Calculated properties

Calculations on tetragonal NaDyPb₂ [P4/mmm] with r2SCAN meta-GGA yield a unit cell volume of 224.8 Å³, a number of formula units Z of 2 and a volume per atom of 28.10 Å³. Calculations on Bi16Ti15VO56 [P-1] with r2SCAN meta-GGA yield a unit cell volume of 1123 Å³ and a number of atoms in the cell of 88. With DFT (PBEsol), we obtain for monoclinic Sr₄GeSeI₂ [P2/m] a cell volume V (8 atoms) of 280.3 Å³. With r2SCAN meta-GGA, we obtain for orthorhombic Pt₂HfSi [Cmcm] a volume of the conventional unit cell (Z = 4) of 254.2 Å³. Calculations on TaCo [P4/mmm] with HSE06 hybrid DFT (remark: doubtful: a missing or small moment may come from starting with too little spin, or none) yield a unit-cell volume (Z = 1) of 27.51 Å³. Calculations on Cs3NiO2(O2) [P-1] with r2SCAN+U yield a unit cell volume of 360.2 Å³, a number of atoms in the cell of 16 and a volume per atom of 22.51 Å³. With r2SCAN+D3(BJ)-ATM, we obtain for rhombohedral LiTaSe₃ [R3c] a unit cell volume (hexagonal axes) of 651.0 Å³, a number of atoms in the cell of 30 and a volume per atom of 21.70 Å³. Calculations on tetragonal Ag₄Mg₅Ga [P4/mmm] with DFT (PBEsol) yield a cell volume V (Z = 1) of 179.3 Å³ and a volume per atom of 17.93 Å³.